Computed values

| compound | space group | functional | remark | result |
|---|---|---|---|---|
| Hf2PdSi2 | P4/mbm | SevenNet-l3i5 (machine-learned potential) | - | cell volume V (10 atoms) 166.7 Å³ |
| C49 ZrSi$_{2}$ | - | OFR2 | - | unit-cell volume 199.6 Å³; number of atoms in the cell 12 |
| MgI2 | R-3m | optPBE-vdW | - | unit-cell volume (hexagonal axes) 322.8 Å³; number of formula units Z 3 |
| NaBaAgSnTeS$_{3}$ | P1 | r²SCAN | - | volume of the unit cell 224.2 Å³; number of atoms in the cell 8 |
| HfZrGeSnO$_{8}$ | I$\bar{4}$ | GGA-PBEsol | - | unit cell volume 260.7 Å³; number of atoms in the cell 24 |
| Li$_{6}$Cd$_{5}$SnSb$_{4}$ | I$\bar{4}$ | r2SCAN+rVV10 | - | cell volume V (32 atoms) 742.1 Å³ |
| Tm | Fm-3m | r²SCAN | - | conventional cell volume 120.4 Å³; number of atoms in the cell 4 |
| bcc Ta | - | EAM (force field) | - | unit-cell volume 36.02 Å³; number of atoms in the cell 2; volume per atom 18.01 Å³ |
| Zr$_{2}$ReRh | P4/mmm | AM05 | - | cell volume V 68.85 Å³; number of atoms in the cell 4 |
| CaLaAgTe$_{3}$ | P2$_{1}$/m | MACE-MPA-0+D3(BJ) (machine-learned potential) | - | unit-cell volume (Z = 2) 359.2 Å³ |
| TiAl3-type TaGa$_{3}$ | - | GGA-PBEsol | - | unit-cell volume 123.1 Å³; number of atoms in the cell 8 |
| Na$_{2}$HgSnSe$_{4}$ | I$\bar{4}$2m | r2SCAN+rVV10 | - | cell volume V (16 atoms) 483.8 Å³ |
| CaY2Au2 | P4/mbm | r²SCAN | - | cell volume (Z = 2) 258.1 Å³; volume per atom 25.81 Å³ |
| HfTiO4 | P-4m2 | MACE-MPA-0 (machine-learned potential) | - | unit cell volume (6 atoms) 64.26 Å³ |
| Pb$_{3}$SnS$_{4}$ | Pmn2$_{1}$ | r²SCAN | - | unit-cell volume 426.5 Å³; number of formula units Z 2; volume per atom 26.65 Å³ |
| RbLuO2 | R-3m | r2SCAN+rVV10 | - | unit cell volume (hexagonal axes) 193.6 Å³; number of atoms in the cell 12 |
| Sn$_{2}$Ge$_{2}$STe$_{2}$Se | Pm | LDA | - | unit-cell volume 203.6 Å³; number of atoms in the cell 8 |
| GaAl3N2As2 | Cm | MACE-MPA-0 (machine-learned potential) | doubtful: it relaxed to a cell whose proportions differ from the given one's by over 8% | volume of the conventional unit cell 254.9 Å³; number of formula units Z 2 |
| PbZnS2 | R-3m | PBEsol+D3(BJ) | - | unit-cell volume (hexagonal axes) 235.0 Å³; number of formula units Z 3 |
| B2 TiRu | Pm-3m | r²SCAN | - | unit-cell volume 28.84 Å³; number of atoms in the cell 2 |
| Ti$_{2}$AlN | P4/nmm | r²SCAN | - | unit cell volume (Z = 2) 103.4 Å³; volume per atom 12.92 Å³ |
| Sr$_{3}$Si$_{5}$ | P$\bar{6}$2m | r2SCAN+D3(BJ) | - | unit-cell volume (Z = 1) 200.6 Å³ |
| AgBr$_{4}$Cl | P$\bar{1}$ | r2SCAN+rVV10 | - | unit cell volume 350.2 Å³; number of formula units Z 2; volume per atom 29.18 Å³ |
| Sr$_{3}$ZnTaNbO$_{9}$ | P3m1 | MACE-MPA-0 (machine-learned potential) | - | unit-cell volume 201.5 Å³; number of formula units Z 1 |
| rock-salt SrTe | Fm-3m | r²SCAN | - | volume of the conventional unit cell 301.7 Å³; number of atoms in the cell 8 |
| LiBaPrTeO$_{6}$ | F$\bar{4}$3m | r²SCAN | - | unit cell volume (Z = 4) 504.5 Å³; volume per atom 12.61 Å³ |
| CaAuH$_{3}$ | R3m | HSE | - | unit-cell volume (hexagonal axes) 193.5 Å³; number of formula units Z 3 |
| grattarolaite (Fe$_{3}$PO$_{7}$) | - | CHGNet 0.3.0 (machine-learned potential) | - | cell volume V (hexagonal axes) 401.6 Å³; number of atoms in the cell 33 |
| TeSe | P1 | r2SCAN+rVV10 | - | unit cell volume (Z = 3) 181.0 Å³; volume per atom 30.16 Å³ |
| Fe2PdMn | P3m1 | GGA-PBEsol | not the ground state; doubtful | unit cell volume 45.77 Å³; number of formula units Z 1; volume per atom 11.44 Å³ |
| Ag2PtBr4 | Cmce | r2SCAN+rVV10 | - | unit cell volume 732.2 Å³; number of atoms in the cell 28 |
| kieserite-type FeSO$_{4}$·H$_{2}$O | - | MS2 | - | conventional cell volume (Z = 4) 368.6 Å³ |